First-principles data

compound & space group & method & dE_g/dP [meV/GPa] & computed band-gap deformation potential dE_g/d ln V [eV] & computed volume deformation potential of the minimum direct band gap [eV] & bulk modulus (K) [GPa] \\
\hline
CaSnS3 & Pnma & r2SCAN & -51.0 & 2.69 & 0.19 & 52.7 \\